DFT results

| Crystal | Symmetry | Method | Result |
|---|---|---|---|
| defect chalcopyrite zinc indium telluride | - | r2SCAN meta-GGA | volume of the unit cell 480.8 Å³; number of atoms in the cell 14 |
| CsTlHgS2 | P2/c | DFT (PBEsol) | volume of the unit cell (10 atoms) 340.2 Å³; volume per atom 34.02 Å³ |
| PtCo3Fe3Mn | Pmm2, no. 25 | r2SCAN meta-GGA | unit cell volume (8 atoms) 98.35 Å³; volume per atom 12.29 Å³ |
| Cu3Au-type Ni3Pt | - | DFT (PBE) | unit cell volume (4 atoms) 48.84 Å³; volume per atom 12.21 Å³ |
| AgScS2 | P-3m1, no. 164 | BEEF-vdW | unit cell volume 79.75 Å³; number of formula units Z 1 |
| AlW8C3 | P422, no. 89 | MACE-MPA-0 (machine-learned potential) | conventional cell volume (Z = 1) 152.6 Å³; volume per atom 12.72 Å³ |
| ZrO2 | P4/n | r²SCAN+rVV10 | volume of the unit cell 325.8 Å³; number of atoms in the cell 30; volume per atom 10.86 Å³ |
| RbOH·3H2O | Amm2, no. 38 | r²SCAN+rVV10 | unit cell volume 419.5 Å³; number of formula units Z 4 |
| Cu2AgIn2Sn | P-4m2 | PET-OMAD-S (machine-learned potential) | unit cell volume 117.5 Å³; number of atoms in the cell 6; volume per atom 19.58 Å³ |
| alpha-alumina | - | r²SCAN0 | cell volume (hexagonal axes) 249.6 Å³; number of atoms in the cell 30 |
| Sn2PdGd | P4/nmm, no. 129 | DFT (PBEsol) | volume of the conventional unit cell 180.5 Å³; number of atoms in the cell 8 |
| α-indium(I) chloride | P2_13, no. 198 | PET-OMat (a learned potential that was trained on PBE), at its own relaxed structure and not DFT's | unit-cell volume 1985 Å³; number of atoms in the cell 64 |
| MnMgTe2 | Cm, no. 8 | DFT (PBEsol) | volume of the unit cell 251.1 Å³; number of formula units Z 2 |
| TaOF2 | P4/mmm | PET-OMat-S (machine-learned potential) | volume of the conventional unit cell 66.27 Å³; number of atoms in the cell 4 |
| In2Cu2S3Se | C2, no. 5 | SevenNet-l3i5 (machine-learned potential) | volume of the conventional unit cell 361.5 Å³; number of formula units Z 2 |
| SnCdAsSb | R3m, no. 160 | OFR2 | unit cell volume (hexagonal axes) 370.5 Å³; number of atoms in the cell 12; volume per atom 30.87 Å³ |